Simulation summary

| Crystal | Symmetry | Method | Total magnetic moment [μB/formula unit] |
|---|---|---|---|
| trigonal Sc2HfN3 | #164 | DFT (r2SCAN) | 0.00 |
| D019 Co3Pt | P63/mmc | DFT (PBEsol) | 5.60 |
| Fe2Al | Pnma | DFT (r2SCAN) | 4.88 |
| orthorhombic ScFeCo | #74 | DFT (r2SCAN) | 3.08 |